According to r2SCAN+rVV10, C13H17BrO5S (P21) has a hole effective mass along the b axis of 4.3 m₀ and a mh* (15° from a*) of 28 m₀.
According to r2SCAN+rVV10, K2LiLaBr6 (P21/c) has a hole effective mass at 14° from the normal to the ab plane of 3.8 m₀, a hole effective mass along the b axis of 11 m₀ and an effective hole mass along a direction 14° from the a axis of 14 m₀.
At the r2SCAN+rVV10 level, C24H18CuN2O8 (P-1) shows an effective hole mass along a direction 6° from the a axis of 8.7 m₀ and a hole effective mass at 7° from the normal to the ac plane of 18 m₀.
At the r2SCAN level, LiPbPO4 (Pna21) shows a hole effective mass along a of 2.8 m₀ and a m*h,∥c of 4.7 m₀.
According to r2SCAN+rVV10, CaPa2S6 (P-31m) has a basal-plane hole effective mass of 3.9 m₀ and a m*h,∥c of 0.89 m₀.
At the r2SCAN+rVV10 level, Tl2PuI2Br4 (Immm) shows a m*h,∥c of 2.5 m₀, a hole effective mass along the b axis of 4.9 m₀ and a hole effective mass along a of 6.0 m₀.
According to r2SCAN+U, MnVSbO6 (Pbcn) has a hole effective mass along a of 1.4 m₀ and a m*h,∥c of 2.0 m₀.
According to r2SCAN, BaCeAcN3 (P21/m) has an effective hole mass along a direction 5° from the a axis of 0.44 m₀, a hole effective mass along the b axis of 0.98 m₀ and a hole effective mass at 5° from the normal to the ab plane of 2.6 m₀.
According to r2SCAN, Ca5Nb4O15 (P-3m1) has a basal-plane hole effective mass of 2.8 m₀ and a m*h,∥c of 5.7 m₀.
According to r2SCAN+rVV10, SrAl2Cl8 (I41/acd) has a basal-plane hole effective mass of 18 m₀ and a m*h,∥c of 18 m₀.
According to r2SCAN, Mg2AlO2(BO3) (Pbam) has a hole effective mass along the b axis of 0.83 m₀, a hole effective mass along a of 4.1 m₀ and a m*h,∥c of 4.9 m₀.
According to r2SCAN+U, K2MnV2O7 (P-421m) has a m*h,∥c of 4.9 m₀.
According to r2SCAN+U, Ac2CoPuO8 (P-1) has a hole effective mass at 14° from the normal to the ac plane of 3.1 m₀, an effective hole mass along a direction 6° from the a axis of 5.4 m₀ and a hole effective mass at 4° from the normal to the ab plane of 13 m₀.
According to r2SCAN, K2SrPuF8 (I-4m2) has a m*h,∥c of 19 m₀.
According to r2SCAN+rVV10, C14H36Cd2Cl8N6 (P-1) has an effective hole mass along a direction 2° from the a axis of 4.2 m₀ and a hole effective mass along the b axis of 25 m₀.
According to r2SCAN+rVV10, C5H3N2S2 (P21) has an effective hole mass along a direction 9° from the a axis of 0.61 m₀, a hole effective mass at 9° from the normal to the ab plane of 5.5 m₀ and a hole effective mass along the b axis of 22 m₀.
At the r2SCAN+U level, RbMnP2O7 (P21/c) shows a hole effective mass along the b axis of 3.4 m₀, a hole effective mass along a of 10 m₀ and an out-of-plane hole effective mass (⊥ ab) of 49 m₀.
According to r2SCAN+rVV10, C7H14BrNO (P-1) has a hole effective mass along a of 2.3 m₀ and a hole effective mass at 3° from [01−1] of 40 m₀.
According to r2SCAN+rVV10, RbPbCuS2 (P2/c) has a m*h,∥c of 0.63 m₀, a hole effective mass along the b axis of 0.91 m₀ and a mh* (⊥ bc plane) of 3.2 m₀.
According to r2SCAN+rVV10, Tl2Hg3Se4 (C2/c) has a hole effective mass at 12° from the normal to the ab plane of 0.70 m₀, a hole effective mass along the b axis of 1.2 m₀ and an effective hole mass along a direction 12° from the a axis of 1.5 m₀.
At the r2SCAN+rVV10 level, C6H12F6N2OSi (P21) shows an effective mass of holes at 3° to the c-axis of 5.8 m₀, a hole effective mass along the b axis of 20 m₀ and a mh* (3° from a*) of 45 m₀.
According to r2SCAN+rVV10, MoO3 (Cmcm) has a hole effective mass along a of 1.1 m₀ and a m*h,∥c of 1.1 m₀.
At the r2SCAN+U level, Li5VO(PO4)2 (Ibam) shows a m*h,∥c of 1.3 m₀.
According to r2SCAN, KNa3Au2As2 (Pm) has a hole effective mass along the b axis of 0.48 m₀, an effective mass of holes at 5° to the c-axis of 1.1 m₀ and a mh* (5° from a*) of 2.1 m₀.
At the r2SCAN+rVV10 level, C14H12N2O2 (P21/c) shows a hole effective mass at 26° from [101] of 2.5 m₀, a hole effective mass along the b axis of 2.5 m₀ and a hole effective mass at 28° from [10−1] of 5.3 m₀.
According to r2SCAN, BaAg2SiSeS3 (P1) has a hole effective mass at 22° from the normal to the ab plane of 0.38 m₀, a hole effective mass at 25° from [1−10] of 0.42 m₀ and a hole effective mass at 16° from [11−1] of 0.66 m₀.
According to r2SCAN, SrYCuS3 (P21/m) has a hole effective mass along the b axis of 0.51 m₀ and a hole effective mass at 5° from [101] of 18 m₀.
According to r2SCAN+U+rVV10, CsMnSn2Cl8 (P-1) has a mh* (19° from a*) of 1.6 m₀, a hole effective mass at 11° from [1−11] of 2.8 m₀ and a hole effective mass at 22° from [011] of 6.6 m₀.
According to r2SCAN+U, VPO4·2H2O (P21/c) has a hole effective mass at 13° from the normal to the ab plane of 3.6 m₀, a hole effective mass along the b axis of 4.5 m₀ and an effective hole mass along a direction 13° from the a axis of 7.6 m₀.
At the r2SCAN+rVV10 level, TlAgIn2Cl8 (R-3) shows a basal-plane hole effective mass of 9.5 m₀ and a m*h,∥c of 29 m₀.
At the r2SCAN+rVV10 level, RbCuZrSe3 (P21/m) shows a hole effective mass along the b axis of 0.37 m₀ and a mh* along [101] of 1.3 m₀.
According to r2SCAN, RbK2Cu3P2 (R-3m) has a basal-plane hole effective mass of 0.94 m₀ and a m*h,∥c of 2.7 m₀.